We ran SevenNet-l3i5 (machine-learned potential) on La2Y4Li5Au [I4/mmm] (remark: without LO-TO splitting) and found that its highest Γ-point phonon frequency is 277 cm-1.
We ran DFT (r2SCAN) on P6 Pt4 Sr1 [C2/c] and found that its theoretical SOC-corrected minimum direct gap is 0.74 eV.
When Al1 C2 Ge1 Mo4 [P-6m2] is calculated with hybrid DFT (HSE06), the bulk modulus B<sub>0</sub> is 222 GPa.
When Ag1 Al1 Hf1 Pd1 [F-43m] is calculated with DFT (r2SCAN), the C<sub>44</sub> is 56.99 GPa and the Poisson's ratio ν<sub>H</sub> in the Hill approximation is 0.409.
We ran DFT (r2SCAN) on WMoRh [I4mm] and found that its shear modulus is 70.1 GPa, its Young's modulus is 195 GPa, its Poisson's ratio (μ) is 0.39, its ρ is 14.1 g cm⁻³, its incompressibility K is 296 GPa and its universal elastic anisotropy index is 16.
We ran DFT-PBEsol on Cd1 Cu2 S2 Se2 Si1 [Fmm2] (at 2 GPa) and found that its minimum optical phonon frequency ω<sub>min</sub> at the Γ point (imaginary modes negative) is 43.39 cm-1.
When BaMg4Ge2Si [P4/mmm] is calculated with DFT (r2SCAN), the bare plasma frequency ω<sub>pl</sub> is 1.19 eV, the v<sub>F</sub>,rms is 3.72 ×10⁵ m/s, the ρ·λ is 141 ×10⁻¹⁶ Ω m², the lowest plasma frequency ω<sub>p</sub> is 1.16 eV, the Drude plasma energy (maximum over directions) is 1.21 eV and the ρ<sub>0λ</sub> along the best axis is 136 ×10⁻¹⁶ Ω m².
When Ag3ZnAl2 [Pmmn] is calculated with DFT (r2SCAN), the mean Ag Bader volume is 19.1 Å3, the mean Zn Bader volume is 14.7 Å3 and the mean Al Bader volume is 12.2 Å3.